Calculations on WMo$_{2}$La$_{3}$N$_{6}$ [#12] with SOGGA yield a volume of the conventional unit cell of 332.2 Å³, a number of formula units Z of 2 and a volume per atom of 13.84 Å³.
Calculations on Ta2Mo [C2/m] with r2SCAN meta-GGA yield a volume of the conventional unit cell of 102.6 Å³ and a number of atoms in the cell of 6.
Calculations on shandite Sn$_{2}$Rh$_{3}$S$_{2}$ [#166] with DFT (PBEsol) yield a volume of the conventional unit cell (hexagonal axes, 21 atoms) of 364.2 Å³.
Calculations on Bi$_{3}$Ni [#62] with DFT (PBEsol) yield a volume of the conventional unit cell (Z = 4) of 406.7 Å³.